Computed values

formula  symmetry  functional  remark  magnetic moment per formula unit [μB]
cubic Mo3Fe3N  Fd-3m  r2SCAN+rVV10  not the ground state  7.16
MgV2P2O10  C2/m  PBEsol  other calculations of this phase find no net moment  2.00